First-principles data

## rhombohedral Cd4 Mg1 Te5 (#160), In incorporated on the Cd sublattice, site 3a at 0 0 0.2, in the growth that favours it most
r2SCAN+rVV10 with HSE06 band edges results
remark: further charges may be stable
defect formation energy E^f for a mid-gap Fermi level: 0.04 eV

## orthorhombic BiSbSe3 (#62), Sb vacancy defect, in the growth that favours it most
r2SCAN+rVV10 with HSE06 band edges results
remark: further charges may be stable
defect formation energy E^f for a mid-gap Fermi level: 1.13 eV